DFT (PBEsol) gives HfPt (P4/nmm) a unit cell volume (4 atoms) of 73.51 Å³ and a volume per atom of 18.38 Å³.
SevenNet-0+D3(BJ) (machine-learned potential) gives C4H12F4O2Te2Sn2 (#2) a volume of the unit cell of 330.3 Å³ and a number of formula units Z of 1.
r2SCAN meta-GGA gives Y2GeS (#141) a conventional cell volume of 375.8 Å³ and a number of atoms in the cell of 16.
r2SCAN meta-GGA predicts that BeOsGe (I4mm) has a unit-cell volume (Z = 2) of 72.81 Å³.